DFT results

Formula & Symmetry & Theory & Result \\
\hline
LiCuO$_{2}$ & C2/m & Boltzmann equation in r2SCAN+U & relative contribution of phonon coherences to the lattice thermal conductivity at 300 K (BTE, r2SCAN+U) 2.04 %; κ$_{L}$,max/κ$_{L}$,min (r2SCAN+U, 300 K) 5.8; lattice thermal conductivity κ$_{l}$ along the lowest-conductivity direction, calculated with r²SCAN+U at 300 K 5.69 W/m·K; mode-averaged phonon linewidth normalized by frequency at 300 K in r2SCAN with a Hubbard U correction 3.6 %; directionally averaged κ$_{L}$ at 300 K (BTE, r2SCAN+U) 15.50 W/m·K \\
BaCo$_{2}$Si$_{2}$O$_{7}$ & C2/c & Boltzmann equation in r2SCAN+U & relative contribution of phonon coherences to the lattice thermal conductivity at 300 K (BTE, r2SCAN+U) 26.00 %; mean fractional linewidth ⟨Γ/ω⟩ at T = 300 K from the r2SCAN+U phonon Boltzmann equation 3.00 % \\